With r2SCAN+U, we obtain for MgNb4VO12 (space group P1) a conduction-band density-of-states effective mass of 3.7 m_e, an effective density of states for electrons at T = 300 K of 1.8e+20 per cm³, a splitting between the lowest CB and the next like-spin CB of 0.04 eV, an effective mass of holes of 35 m_e, a hole density-of-states effective mass of 18 m_e and an effective density of states in the valence band at 300 K of 1.9e+21 per cm³. Calculations on NiIBr (space group P63mc) with r2SCAN+U+rVV10 yield a conduction-band density-of-states effective mass of 14 m_e, an effective density of states for electrons at T = 300 K of 1.3e+21 per cm³, a splitting between the lowest CB and the next like-spin CB of 0.19 eV, an effective mass of holes of 1.3 m_e, a hole density-of-states effective mass of 3.2 m_e and an effective density of states in the valence band at 300 K of 1.4e+20 per cm³. With r2SCAN+U+rVV10, we obtain for rhombohedral MnTl3Na3Cl8 (space group R-3m) a conduction-band density-of-states effective mass of 0.62 m_e, an effective density of states for electrons at T = 300 K of 1.2e+19 per cm³, a splitting between the lowest CB and the next like-spin CB of 0.46 eV, an effective mass of holes of 1.7 m_e, a hole density-of-states effective mass of 2.3 m_e and an effective density of states in the valence band at 300 K of 8.6e+19 per cm³. With r2SCAN+rVV10, we obtain for monoclinic AgLiKCl3 (space group P2_1/m) a conduction-band density-of-states effective mass of 0.57 m_e, an effective density of states for electrons at T = 300 K of 1.1e+19 per cm³, an energy difference between the first and second conduction bands of 1.78 eV, an effective mass of holes of 5.6 m_e, a hole density-of-states effective mass of 10 m_e and an effective density of states in the valence band at 300 K of 8.1e+20 per cm³. With DFT-r2SCAN, we obtain for triclinic NpPaCoS4 (space group P-1) a conduction-band density-of-states effective mass of 7.9 m_e, an effective density of states for electrons at T = 300 K of 5.6e+20 per cm³, a splitting between the lowest CB and the next like-spin CB of 0.05 eV, an effective mass of holes of 1.2 m_e, a hole density-of-states effective mass of 1.3 m_e and an effective density of states in the valence band at 300 K of 3.7e+19 per cm³. Calculations on triclinic Ti4Li8O11 (space group P1) with r2SCAN+U yield a conduction-band density-of-states effective mass of 5.5 m_e, an effective density of states for electrons at T = 300 K of 3.2e+20 per cm³, an energy difference between the first and second conduction bands of 0.05 eV, an effective mass of holes of 4.1 m_e, a hole density-of-states effective mass of 3.8 m_e and an effective density of states in the valence band at 300 K of 1.9e+20 per cm³. With DFT-r2SCAN, we obtain for rhombohedral Ca2NAt (space group R-3m) a conduction-band density-of-states effective mass of 0.27 m_e, an effective density of states for electrons at T = 300 K of 3.5e+18 per cm³, an energy difference between the first and second conduction bands of 1.84 eV, an effective mass of holes of 0.67 m_e, a hole density-of-states effective mass of 1.2 m_e and an effective density of states in the valence band at 300 K of 3.1e+19 per cm³. With r2SCAN+U, we obtain for CsLiCeCl5 (space group C2/c) a conduction-band density-of-states effective mass of 26 m_e, an effective density of states for electrons at T = 300 K of 3.4e+21 per cm³, a splitting between the lowest CB and the next like-spin CB of 0.02 eV, a hole density-of-states effective mass of 27 m_e, an effective density of states in the valence band at 300 K of 3.5e+21 per cm³ and an energy separation to the next valence band of the same spin of 2.01 eV.